With optB86b-vdW, we obtain for CdThSnBr8 (I-4) a cell volume V (22 atoms) of 709.3 Å³.

With hybrid DFT (HSE06), we obtain for β-tricadmium tellurate a cell volume V (hexagonal axes) of 813.6 Å³, a number of atoms in the cell of 60 and a volume per atom of 13.56 Å³.

Calculations on γ-titanium monoaluminide with WC yield a cell volume V of 31.70 Å³, a number of formula units Z of 1 and a volume per atom of 15.85 Å³.

With hybrid DFT (HSE06), we obtain for WMoRh2 (Pmmm, orthorhombic) a cell volume V of 57.37 Å³ and a number of formula units Z of 1.

With DFT (r2SCAN), we obtain for Zr13Ru2 (P-1, triclinic) a cell volume V of 331.6 Å³, a number of formula units Z of 1 and a volume per atom of 22.11 Å³.

With r²SCAN+U, we obtain for cobalt(II) aluminate spinel a cell volume V (Z = 8) of 533.1 Å³ and a volume per atom of 9.520 Å³.

Calculations on Si4CGe3 (Amm2, orthorhombic) with GFN1-xTB (tight binding) yield a cell volume V of 315.0 Å³ and a number of atoms in the cell of 16.

Calculations on MgZnBeS3 (Cc) with r²SCAN+rVV10 yield a cell volume V (Z = 4) of 443.0 Å³.